DFT results

K3Tl(SO4)2 (space group P-3m1, No. 164) by DFT-r2SCAN → mh (∥ ab) 2.7 m₀, hole mass parallel to the c-axis 4.2 m₀
UTiCl6 (space group C2/m, No. 12) by r2SCAN+U+rVV10 → effective mass of holes in the [101] direction 0.57 m₀
SrBiO2I (space group Cmcm) by DFT-r2SCAN → m*h,a 1.2 m₀, hole mass parallel to the c-axis 2.9 m₀, mh* along b 6.2 m₀
MnInCr2O6 (space group P1, No. 1) by r2SCAN+U → hole mass 12° off [10−1] 2.5 m₀, hole mass 20° off [1−11] 17 m₀
Co3MnO8 (space group P63mc, No. 186) by r2SCAN+U → mh (∥ ab) 11 m₀
RaCuFeF7 (space group C2, No. 5) by r2SCAN+U → mh* along b 6.6 m₀, hole mass parallel to the c-axis 14 m₀
Na2SbF5 (space group P212121, No. 19) by DFT-r2SCAN → mh* along b 5.5 m₀, m*h,a 8.7 m₀, hole mass parallel to the c-axis 24 m₀
BaHgMnBr4 (space group P21/m, No. 11) by r2SCAN+U+rVV10 → hole mass parallel to the c-axis 2.0 m₀, mh* along b 3.4 m₀, hole effective mass along a* 25 m₀